First-principles data

compound & space group & functional & cell volume (Z = 2) [Å³] \\
\hline
AlBa3SbO7 & I4mm & HSE06 & 350.9 \\